Computed values

Calculations on Y2Co3Ge5 in Ibam with r²SCAN yield an E_hull of 0.0 meV per atom, a cohesive energy per atom of 4.71 eV/atom, a total density of states (TDOS) at E_F of 0.47 per eV per atom, a γ_band of 11.1 mJ/(mol K²) and a D_calc of 7.40 g cm⁻³.

With r²SCAN, we obtain for Mn2PdAu in Pmmm an E_hull of 29 meV per atom, a cohesive energy per atom of 3.91 eV/atom, a total density of states (TDOS) at E_F of 0.33 per eV per atom, a γ_band of 3.12 mJ/(mol K²), a D_calc of 10.94 g cm⁻³ and an E_form (SOC) of -0.423 eV/atom.